Calculations on the (110) surface of V4Co5Sb5 in I-4 (ending in half a plane of Sb over Co) with DFT-r2SCAN yield an ESS − EV (filled surface states) of 0.28 eV, a surface LUMO depth below the bulk conduction band minimum of 0.29 eV and a half the trace of the surface stress tensor (tensile positive) of 1.6 N/m.
Calculations on Sr₂SnO₄(001) surface in P4₂/ncm (2 O termination above 2 Sr) with DFT-r2SCAN yield an ESS − EV (filled surface states) of 0.19 eV and a half the trace of the surface stress tensor (tensile positive) of 0.9 N/m.
With DFT-r2SCAN, we obtain for the (10-10) surface of SrAs2O6 in P63/mcm (ending in 2 O over As) an ESS − EV (filled surface states) of 0.60 eV and a half the trace of the surface stress tensor (tensile positive) of 1.5 N/m.
Calculations on Ca₂Hf₇O₁₆(01-12) surface in R-3 (O termination above O and Hf) with DFT-r2SCAN yield an ESS − EV (filled surface states) of 0.43 eV, a surface LUMO depth below the bulk conduction band minimum of 0.49 eV and a half the trace of the surface stress tensor (tensile positive) of 0.6 N/m.
Calculations on Y₃InO₆(14-50) surface in R-3 (O termination above YO) with DFT-r2SCAN yield an ESS − EV (filled surface states) of 0.80 eV, a surface LUMO depth below the bulk conduction band minimum of 1.18 eV and a half the trace of the surface stress tensor (tensile positive) of 0.5 N/m.
With DFT-r2SCAN, we obtain for Cd₂Si₂AsP₃(100) surface in C2 (a half-occupied layer of P termination above CdSi) an ESS − EV (filled surface states) of 0.26 eV, a surface LUMO depth below the bulk conduction band minimum of 0.37 eV and a half the trace of the surface stress tensor (tensile positive) of 1.3 N/m.
With r²SCAN+U, we obtain for Ba₂NiF₆(103) surface in I4/mmm (a half-occupied layer of F termination above F and F) an ESS − EV (filled surface states) of 0.36 eV, a surface LUMO depth below the bulk conduction band minimum of 0.52 eV and a half the trace of the surface stress tensor (tensile positive) of 0.3 N/m.
With DFT-r2SCAN, we obtain for ZnGa₂GeN₄(101) surface in I-42m (a half-occupied layer of Zn termination above N) an ESS − EV (filled surface states) of 0.99 eV, a surface LUMO depth below the bulk conduction band minimum of 0.28 eV and a half the trace of the surface stress tensor (tensile positive) of -0.7 N/m.
Calculations on the (011) surface of C2H12F6N2O6P2U2 in P-1 (ending in HF over H and O) with r²SCAN+rVV10 yield an ESS − EV (filled surface states) of 0.12 eV and a half the trace of the surface stress tensor (tensile positive) of -0.1 N/m.
With DFT-r2SCAN, we obtain for the (103) surface of β-CdP2 in P43212 (ending in P over Cd) an ESS − EV (filled surface states) of 0.39 eV, a surface LUMO depth below the bulk conduction band minimum of 1.13 eV and a half the trace of the surface stress tensor (tensile positive) of 0.0 N/m.
Calculations on SrLaMnTaO₆(010) surface in Pc (O termination above O) with r²SCAN+U yield an ESS − EV (filled surface states) of 0.22 eV, a surface LUMO depth below the bulk conduction band minimum of 0.66 eV and a half the trace of the surface stress tensor (tensile positive) of 0.6 N/m.